Q: What does DFT-r2SCAN give for NaNp₂O₈Sc (Cmmm)?
A: The E_above_hull is 42 meV per atom, the E_coh per atom is 6.12 eV/atom, the density ρ is 6.96 g/cm3 and the ΔE_f with SOC is -3.111 eV/atom.

Task: estimate the r2SCAN+rVV10 result for C₁₇H₁₅BrO₄ (P1̄).
Answer: E_above_hull 231 meV per atom, E_coh per atom 5.04 eV/atom and density ρ 1.63 g/cm3

Task: estimate the r2SCAN+rVV10 result for Ba₆NPSb₂ (P2₁/c).
Answer: E_above_hull 64 meV per atom, E_coh per atom 3.87 eV/atom, density ρ 4.92 g/cm3 and ΔE_f with SOC -1.143 eV/atom

Q: What does r2SCAN+U give for H₃O₃V (P1̄)?
A: The E_above_hull is 0.0 meV per atom and the density ρ is 3.11 g/cm3.

Q: What does r2SCAN+U give for orthorhombic bismuth manganite?
A: The E_above_hull is 32 meV per atom and the ΔE_f with SOC is -1.576 eV/atom.

Task: estimate the DFT-r2SCAN result for Ca₂N₂Zn (C2/m).
Answer: E_above_hull 100 meV per atom, E_coh per atom 3.81 eV/atom and density ρ 3.53 g/cm3

Q: What does r2SCAN+rVV10 give for BaCaMgTe₃ (Cmcm)?
A: The E_above_hull is 24 meV per atom, the E_coh per atom is 3.96 eV/atom, the density ρ is 4.74 g/cm3 and the ΔE_f with SOC is -1.660 eV/atom.

Q: What does r2SCAN+U give for Ba₂NiO₆Rh (Fm3̄m)?
A: The E_above_hull is 19 meV per atom and the density ρ is 6.84 g/cm3.

Task: estimate the DFT-r2SCAN result for Nb₃O₁₄PSr₄ (P1).
Answer: E_above_hull 63 meV per atom, E_coh per atom 6.28 eV/atom and density ρ 4.88 g/cm3

Task: estimate the DFT-r2SCAN result for Bi(SeO3)Cl (Pnma).
Answer: E_above_hull 0.0 meV per atom, E_coh per atom 3.54 eV/atom, density ρ 5.54 g/cm3 and ΔE_f with SOC -1.010 eV/atom

Q: What does r2SCAN+U give for Ba₃Fe₂MoO₉ (P3̄m1)?
A: The E_above_hull is 0.0 meV per atom and the density ρ is 6.41 g/cm3.

Task: estimate the r2SCAN+U result for CoO₆SnTe (P3̄1c).
Answer: E_above_hull 63 meV per atom, density ρ 6.35 g/cm3 and ΔE_f with SOC -1.421 eV/atom

Task: estimate the r2SCAN+rVV10 result for CdCl₆Rb₂Sn (R3̄).
Answer: E_above_hull 33 meV per atom, E_coh per atom 3.16 eV/atom, density ρ 3.44 g/cm3 and ΔE_f with SOC -1.723 eV/atom

Q: What does r2SCAN+U give for Cd2PdNpO6 (C2/m)?
A: The E_above_hull is 32 meV per atom and the density ρ is 7.94 g/cm3.

Task: estimate the r2SCAN+U result for MnO₆TeY (C2/c).
Answer: E_above_hull 0.0 meV per atom, density ρ 5.44 g/cm3 and ΔE_f with SOC -2.272 eV/atom

Q: What does r2SCAN+rVV10 give for C₈H₁₂ClNO₂ (Cc)?
A: The E_above_hull is 142 meV per atom, the E_coh per atom is 4.58 eV/atom and the density ρ is 1.39 g/cm3.